Compound  Space group  Case  Theory  Remark  Result
Ti5CsO8  P1, triclinic  -  DFT (r2SCAN)  -  largest atomic moment 0.66 μB; magnetisation 0.00 T; lead of parallel spins over the best other order -7 meV per magnetic atom
InTl3K2Br6  C2, monoclinic  +1.5% biaxial strain in the (001) plane  DFT (PBEsol)  without LO-TO splitting  highest zone-center phonon 120 cm⁻¹
ZnCaSbF  P4/nmm, tetragonal  conduction-band electrons  HSE06 + spin-orbit coupling  -  Seebeck coefficient at 900 K (doping 1e+18 per cm³) -354 μV/K; Seebeck coefficient at 900 K (doping 1e+19 per cm³) -305 μV/K; Seebeck coefficient at 900 K (doping 1e+20 per cm³) -128 μV/K
cadmium tin diphosphide chalcopyrite  -  -  r2SCAN + spin-orbit coupling  The undoped crystal's own electrons and holes change the coefficient by 10 μV/K or more up to 10¹⁸ per cm³ at 900 K, and the second set's often at heavier doping and lower temperature too. Those values hang on the gap, and on giving electrons and holes the same relaxation time. r2SCAN usually makes a gap too narrow. HSE06 gives these bands a gap of 1.24 eV  undoped conductivity over relaxation time (a, 600 K) 0.00091 ×10¹⁸ per Ω m s; undoped conductivity over relaxation time (a, 900 K) 0.027 ×10¹⁸ per Ω m s; undoped conductivity over relaxation time (c, 600 K) 0.00099 ×10¹⁸ per Ω m s; undoped conductivity over relaxation time (c, 900 K) 0.029 ×10¹⁸ per Ω m s
ZrPd5Sn  P4/mmm  -  DFT (r2SCAN)  -  resistivity times mean free path along worst axis 35.8 ×10⁻¹⁶ Ω m²
Cu2CdSiS4  Pmn21  N on S's site, site 2a at 0 0.71 0.34  hybrid DFT (HSE06)  further charges may be stable  transition level above valence band (0/-1) 0.62 eV; transition level below conduction band (0/-1) 1.71 eV
Fe2La2P2N  C2/m, monoclinic  -  DFT (PBEsol)  -  volume 16.0 Å³ per atom
RhZnCuO4  Imma, orthorhombic  -  DFT (r2SCAN)  -  magnetic moment 0.29 μB per atom
In4Ba9N  I4/m, tetragonal  -  DFT (r2SCAN)  -  volume 42.3 Å³ per atom
DyTlSe2  R-3m, rhombohedral  at 600 K  r2SCAN+rVV10  -  median free path (heat carriers) 4.0 nm; median speed (heat carriers) 1.6 km/s; median lifetime (heat carriers) 2.8 ps
AlRu2Sb  Fm-3m, cubic  -  DFT (r2SCAN)  -  reflectance (450 nm) 49 %; reflectance (550 nm) 45 %; reflectance (633 nm) 44 %; reflectance (650 nm) 44 %
strontium hydroxide fluoride  Pmn21, orthorhombic  -  r2SCAN shifted to the HSE06 gap  -  refractive index at long wavelengths 1.50; electronic permittivity 2.25; refractive index at 589 nm 1.51; birefringence at long wavelengths 0.011; birefringence at 589 nm 0.013; Abbe number 71